Simulation summary

1. LiH2C5O4 [P-1]: r²SCAN dNN(H–O) 1.03 angstrom, dNN(H–C) 1.08 angstrom, dNN(C–O) 1.23 angstrom, minimum C–C interatomic distance 1.39 angstrom, dNN(Li–O) 1.91 angstrom
2. Y3TiPt12 [P4/mmm]: r²SCAN minimum Pt–Pt interatomic distance 2.74 angstrom, dNN(Ti–Pt) 2.74 angstrom, dNN(Y–Pt) 2.87 angstrom
3. V2Ni5Pt2 [P-1]: r²SCAN dNN(V–Ni) 2.44 angstrom, dNN(Ni–Pt) 2.49 angstrom, minimum Ni–Ni interatomic distance 2.52 angstrom
4. La6PtS5 [C2/m]: r²SCAN+rVV10 dNN(La–S) 2.93 angstrom, dNN(La–Pt) 2.96 angstrom
5. HgCd3Br8 [R-3m]: r²SCAN+rVV10 dNN(Cd–Br) 2.78 angstrom, dNN(Hg–Br) 2.82 angstrom
6. Cu2HgGeSe2S2 [Fmm2]: r²SCAN dNN(Ge–S) 2.27 angstrom, dNN(Cu–S) 2.29 angstrom, dNN(Ge–Se) 2.39 angstrom, dNN(Hg–S) 2.62 angstrom
7. Rh3Ir2Pt [P4/mmm]: r²SCAN dNN(Rh–Ir) 2.66 angstrom, minimum Pt–Pt interatomic distance 2.71 angstrom, minimum Rh–Rh interatomic distance 2.71 angstrom
8. BaAuGa11 [C2/m]: r²SCAN dNN(Au–Ga) 2.65 angstrom, minimum Ga–Ga interatomic distance 2.65 angstrom, dNN(Ba–Ga) 3.42 angstrom
9. ZrW2Fe9 [R-3m]: r²SCAN minimum Fe–Fe interatomic distance 2.38 angstrom, dNN(W–Fe) 2.73 angstrom, dNN(Zr–Fe) 2.78 angstrom
10. Ti3SbN [C2/m]: r²SCAN dNN(Ti–N) 2.04 angstrom, dNN(Ti–Sb) 2.86 angstrom
11. FeNi3Rh [P1]: r²SCAN dNN(Fe–Ni) 2.47 angstrom, minimum Ni–Ni interatomic distance 2.48 angstrom, dNN(Fe–Rh) 2.50 angstrom, dNN(Ni–Rh) 2.52 angstrom
12. Sn3Se4 [C2/m]: r²SCAN+rVV10 dNN(Sn–Se) 2.76 angstrom
13. Sc3SbTe2 [Immm]: r²SCAN+rVV10 dNN(Sc–Sb) 2.86 angstrom, dNN(Sc–Te) 2.93 angstrom
14. ZrTi2Bi [Cmcm]: r²SCAN minimum Ti–Ti interatomic distance 2.83 angstrom, dNN(Ti–Bi) 2.95 angstrom, dNN(Zr–Bi) 2.99 angstrom
15. Ta5Cu4Si4 [I4/m]: r²SCAN dNN(Cu–Si) 2.32 angstrom, dNN(Ta–Si) 2.59 angstrom
16. Ti6CP2 [P-62m]: r²SCAN dNN(Ti–C) 2.27 angstrom, dNN(Ti–P) 2.53 angstrom
17. Sr2Pt4Ga3P [P-4m2]: r²SCAN dNN(Pt–Ga) 2.48 angstrom, dNN(Pt–P) 2.48 angstrom, dNN(Sr–Ga) 3.28 angstrom
18. FeNbTe4 [Pmn2_1]: r²SCAN+rVV10 dNN(Fe–Te) 2.61 angstrom, dNN(Nb–Te) 2.67 angstrom
19. Nb4NiRu5 [C2/m]: r²SCAN dNN(Nb–Ru) 2.58 angstrom, dNN(Nb–Ni) 2.64 angstrom, dNN(Ni–Ru) 2.67 angstrom
20. NaYI4 [P2/m]: r²SCAN+rVV10 dNN(Y–I) 2.99 angstrom, dNN(Na–I) 3.14 angstrom
21. CaGeF4 [Amm2]: r²SCAN dNN(Ge–F) 2.10 angstrom, dNN(Ca–F) 2.39 angstrom
22. KZn2UCl8 [R-3]: r²SCAN+U dNN(Zn–Cl) 2.18 angstrom, dNN(U–Cl) 2.79 angstrom, dNN(K–Cl) 3.68 angstrom
23. C10H12BrNO3S [P2_1]: r²SCAN+rVV10 dNN(C–H) 1.08 angstrom, minimum C–C interatomic distance 1.39 angstrom, dNN(C–O) 1.42 angstrom, dNN(O–S) 1.44 angstrom, dNN(C–N) 1.47 angstrom, dNN(C–Br) 1.90 angstrom
24. RbLiZrTe3 [P2_1/m]: r²SCAN+rVV10 dNN(Li–Te) 2.72 angstrom, dNN(Zr–Te) 2.83 angstrom, dNN(Rb–Te) 3.61 angstrom
25. Hf2AgN [Cmcm]: r²SCAN dNN(Hf–N) 2.21 angstrom, minimum Ag–Ag interatomic distance 2.72 angstrom
26. HoZnIn [P63/mmc]: r²SCAN dNN(Zn–In) 2.66 angstrom, dNN(Ho–Zn) 3.21 angstrom
27. K2ZnPu3O12 [P-1]: r²SCAN+U dNN(Pu–O) 1.82 angstrom, dNN(Zn–O) 2.02 angstrom, dNN(K–O) 2.85 angstrom
28. BaPdPtGa2 [I-4m2]: r²SCAN dNN(Pd–Ga) 2.51 angstrom, dNN(Pt–Ga) 2.51 angstrom, dNN(Ba–Ga) 3.52 angstrom
29. Ni2RuZn [P4/mmm]: r²SCAN dNN(Ni–Zn) 2.54 angstrom, dNN(Ni–Ru) 2.56 angstrom
30. CoNi2As4 [C2/m]: r²SCAN dNN(Ni–As) 2.34 angstrom, dNN(Co–As) 2.35 angstrom
31. Cu6AuZn5 [Immm]: r²SCAN dNN(Cu–Zn) 2.48 angstrom, dNN(Cu–Au) 2.65 angstrom
32. Pd3GaAs [Pmc2_1]: r²SCAN dNN(Pd–As) 2.45 angstrom, dNN(Pd–Ga) 2.50 angstrom